yttrium vanadium oxide YVO4 (I41/amd, tetragonal), at 300 kelvin
functional: r2SCAN
median mean free path (MFP) of heat-conducting phonons: 24 nm
median v_g of heat-carrying phonons: 3.4 km/s
κ-weighted median phonon relaxation time: 6.5 ps

PdO2 (R-3m), at 300 K
functional: r2SCAN+rVV10
median mean free path (MFP) of heat-conducting phonons: 230 nm
median v_g of heat-carrying phonons: 4.6 km/s
κ-weighted median phonon relaxation time: 33 ps

strontium calcium selenide SrCa5Se6 (C2/m, monoclinic), at 300 kelvin
functional: r2SCAN+rVV10
median mean free path (MFP) of heat-conducting phonons: 42 nm
median v_g of heat-carrying phonons: 2.4 km/s
κ-weighted median phonon relaxation time: 16 ps

Eu2H3Br (P-3m1), at 300 K
functional: r2SCAN
median mean free path (MFP) of heat-conducting phonons: 11 nm
median v_g of heat-carrying phonons: 1.6 km/s
κ-weighted median phonon relaxation time: 7.3 ps

ordered Hg0.5Cd0.5Te (R3m, rhombohedral), at 300 kelvin
functional: r2SCAN+rVV10
median mean free path (MFP) of heat-conducting phonons: 15 nm
median v_g of heat-carrying phonons: 1.3 km/s
κ-weighted median phonon relaxation time: 12 ps

Cu3AsSe2S2 (Fmm2, orthorhombic), at 300 kelvin
functional: r2SCAN
median mean free path (MFP) of heat-conducting phonons: 89 nm
median v_g of heat-carrying phonons: 2.2 km/s
κ-weighted median phonon relaxation time: 34 ps

monoclinic AlGaO3 (C2/m, monoclinic), at 300 kelvin
functional: r2SCAN
median mean free path (MFP) of heat-conducting phonons: 71 nm
median v_g of heat-carrying phonons: 4.2 km/s
κ-weighted median phonon relaxation time: 15 ps

Al2MgTe2Se2 (P1, triclinic), at 300 kelvin
functional: r2SCAN+rVV10
median mean free path (MFP) of heat-conducting phonons: 85 nm
median v_g of heat-carrying phonons: 2.0 km/s
κ-weighted median phonon relaxation time: 38 ps

Zr3O3N2 (Cmcm, orthorhombic), at 600 kelvin
functional: r2SCAN
median mean free path (MFP) of heat-conducting phonons: 37 nm
median v_g of heat-carrying phonons: 3.6 km/s
κ-weighted median phonon relaxation time: 8.7 ps

NiSiF6 (R-3, rhombohedral), at 600 kelvin
functional: r2SCAN+U
median mean free path (MFP) of heat-conducting phonons: 16 nm
median v_g of heat-carrying phonons: 3.6 km/s
κ-weighted median phonon relaxation time: 3.9 ps

La2N2S (C2/c, monoclinic), at 600 kelvin
functional: r2SCAN
median mean free path (MFP) of heat-conducting phonons: 13 nm
median v_g of heat-carrying phonons: 2.6 km/s
κ-weighted median phonon relaxation time: 4.4 ps

Cs4Cu3F10 (C2), at 300 K
functional: r2SCAN
median mean free path (MFP) of heat-conducting phonons: 12 nm
median v_g of heat-carrying phonons: 1.6 km/s
κ-weighted median phonon relaxation time: 6.9 ps

strontium vanadium fluoride SrV2F6 (P-31m, trigonal), at 300 kelvin
functional: r2SCAN+U
median mean free path (MFP) of heat-conducting phonons: 17 nm
median v_g of heat-carrying phonons: 2.3 km/s
κ-weighted median phonon relaxation time: 6.1 ps

Ga2TeS2 (I41md, tetragonal), at 300 kelvin
functional: r2SCAN+rVV10
median mean free path (MFP) of heat-conducting phonons: 150 nm
median v_g of heat-carrying phonons: 2.0 km/s
κ-weighted median phonon relaxation time: 63 ps

gadolinium ruthenium oxide Gd3RuO7 (Cmc21, orthorhombic), at 300 kelvin
functional: r2SCAN
median mean free path (MFP) of heat-conducting phonons: 15 nm
median v_g of heat-carrying phonons: 2.7 km/s
κ-weighted median phonon relaxation time: 4.8 ps

RbGa3 (I-4m2), at 300 K
functional: r2SCAN
median mean free path (MFP) of heat-conducting phonons: 26 nm
median v_g of heat-carrying phonons: 2.1 km/s
κ-weighted median phonon relaxation time: 11 ps